Simulation summary

formula; space group; measured; theory; calculated bandgap energy [eV]
wittichenite (Cu3BiS3); -; optical gap = 1.2 eV (direct forbidden Tauc fit, optical absorption); r2SCAN0; 2.63
CuBiGe2O6; C2/c; -; hybrid DFT (HSE06); 2.67
Zn2SnK2Te4; C2/m; -; hybrid DFT (HSE06); 1.02
RhAt3; C2/m; -; hybrid DFT (HSE06); 1.25